[r2SCAN+U+rVV10] orthorhombic vanadium(III) oxychloride (Pmmn, no. 59): mean on site force constant (V) = 276 N/m, mean on site force constant (O) = 220 N/m, mean on site force constant (Cl) = 98 N/m
[r2SCAN+rVV10] Ge8Te7Se (R3m): mean on site force constant (Ge) = 65 N/m, mean on site force constant (Te) = 81 N/m, mean on site force constant (Se) = 72 N/m
[r2SCAN+rVV10] GeSb4S7 (P21/m): mean on site force constant (Ge) = 80 N/m, mean on site force constant (Sb) = 120 N/m, mean on site force constant (S) = 99 N/m
[r²SCAN] half-Heusler ZrPdPb (F4̄3m, no. 216): mean on site force constant (Zr) = 141 N/m, mean on site force constant (Pd) = 146 N/m, mean on site force constant (Pb) = 145 N/m
[r²SCAN] rhombohedral Ba₇Ge(BO₃)₆ (R3̄, no. 148): mean on site force constant (Ba) = 109 N/m, mean on site force constant (Ge) = 372 N/m, mean on site force constant (B) = 591 N/m, mean on site force constant (O) = 289 N/m
[r2SCAN+rVV10] Sr3Ga2As4 (C2/c): mean on site force constant (Sr) = 68 N/m, mean on site force constant (Ga) = 121 N/m, mean on site force constant (As) = 113 N/m
[r2SCAN+U] FeCrV4O12 (C2): mean on site force constant (Fe) = 213 N/m, mean on site force constant (Cr) = 339 N/m, mean on site force constant (V) = 607 N/m, mean on site force constant (O) = 240 N/m
[r2SCAN+rVV10] trigonal calcium manganese antimonide CaMn₂Sb₂ (P3̄m1, no. 164): mean on site force constant (Ca) = 59 N/m, mean on site force constant (Mn) = 84 N/m, mean on site force constant (Sb) = 115 N/m
[r²SCAN] LiTbO2 (Pnma): mean on site force constant (Li) = 80 N/m, mean on site force constant (Tb) = 252 N/m, mean on site force constant (O) = 158 N/m
[r2SCAN+rVV10] orthorhombic BaCaMgSbP (Cmc2₁, no. 36): mean on site force constant (Ba) = 66 N/m, mean on site force constant (Ca) = 70 N/m, mean on site force constant (Mg) = 81 N/m, mean on site force constant (Sb) = 89 N/m, mean on site force constant (P) = 92 N/m
[r²SCAN] monoclinic Na₄ScSbO₆ (C2, no. 5): mean on site force constant (Na) = 74 N/m, mean on site force constant (Sc) = 256 N/m, mean on site force constant (Sb) = 560 N/m, mean on site force constant (O) = 184 N/m
[r2SCAN+rVV10] tetragonal magnesium zinc selenide MgZnSe₂ (P4̄m2, no. 115): mean on site force constant (Mg) = 106 N/m, mean on site force constant (Zn) = 94 N/m, mean on site force constant (Se) = 127 N/m
[r2SCAN+rVV10] monoclinic C₃H₄CuN₃S (P2₁/c, no. 14): mean on site force constant (Cu) = 75 N/m, mean on site force constant (C) = 804 N/m, mean on site force constant (N) = 653 N/m, mean on site force constant (H) = 231 N/m, mean on site force constant (S) = 217 N/m
[r2SCAN+U] orthorhombic iron antimonate (Cmmm, no. 65): mean on site force constant (Fe) = 236 N/m, mean on site force constant (Sb) = 554 N/m, mean on site force constant (O) = 235 N/m
[r2SCAN+U] brownmillerite-type Ca₂FeGaO₅: mean on site force constant (Ca) = 128 N/m, mean on site force constant (Fe) = 260 N/m, mean on site force constant (Ga) = 362 N/m, mean on site force constant (O) = 189 N/m
[r2SCAN+U] LaCrO4 (P21/c): mean on site force constant (La) = 151 N/m, mean on site force constant (Cr) = 710 N/m, mean on site force constant (O) = 222 N/m